At the DFT (r2SCAN) level, Ga₉Sc₂Ca (#123) shows a reflectivity (450 nm) of 73 %, a reflectivity (550 nm) of 75 %, a reflectivity (633 nm) of 73 % and a reflectivity (650 nm) of 73 %.
At the DFT (r2SCAN) level, CrBAsO (Pmc21) shows an avg. Bader vol. (Cr) of 13.2 Å3, an avg. Bader vol. (B) of 4.7 Å3, an avg. Bader vol. (As) of 19.1 Å3 and an avg. Bader vol. (O) of 11.2 Å3.
At the r²SCAN with HSE06's shift level, amorphous Al34B33Si33 oxide (remark: a learned potential made the glass) shows a theoretical band gap energy by the Tauc method of 6.917 eV and a refractive index at 633 nm of 1.521.
At the DFT (r2SCAN) level, In segregated at the SiO₂/Si(001) interface on the Si site, roughened interface model (1.69×10¹⁴/cm²) (remark: energies inside the insulator are largely the cost of charging the slab; an idealized interface; this method failed its lab check) shows an energy difference ΔE for Si-site substitution in bulk-like Si, measured from the main interface site of 0.42 eV, an E(Si site, 6th atomic layer of Si) − E(main interface site) of 0.39 eV, an energy for Si-site substitution in the third atomic layer of Si with respect to the main interfacial site of 0.00 eV, an energy on the substitutional site in the first atomic layer of Si relative to the main interface site of 0.57 eV, a solute energy relative to the main interface site (Si site, second atomic layer on the Si side) of 0.18 eV and a ΔE (substituting for Si in bulk SiO₂, relative to the main interface site) of 6.17 eV.
According to r²SCAN shifted to the HSE06 gap, fergusonite lutetium niobate has an energy at which direct absorption first reaches 1 per micrometre of 5.41 eV, a theoretical optical absorption onset relative to E_g of 0.18 eV, an energy at which direct absorption first reaches 10 per micrometre of 5.64 eV, a direct contribution to the absorption coefficient at 589 nm of 0.00 per μm and an ideal PCE at 0.5 μm absorber thickness (direct transitions only) of 0.0 %.
At the DFT (r2SCAN) level, Ga₆Zn₁₂Au (#148) shows a theoretical E_g^SOC of 0.00 eV.
According to HSE06+D3, CsZnInAs2 (Cccm) has a theoretical direct gap E_g^dir of 0.70 eV, a volumetric mass density of 5.77 g/cc and a signed distance to the hull of all other phases (positive above) of 6 meV per atom.
At the r²SCAN+U level, Sn₂CeTlBr₈ (#10) shows a per-atom electron population of the occupied Tl(6s) states of 2.0, a centroid of the occupied Tl 6s PDOS (E_VBM = 0) of -3.71 eV, a per-atom electron population of the occupied Tl(6p) states of 0.8, a per-atom electron population of the occupied Ce(5d) states of 1.6, a per-atom electron population of the occupied Ce(4f) states of 1.2 and a centroid of the occupied Ce 4f PDOS (E_VBM = 0) of -0.11 eV.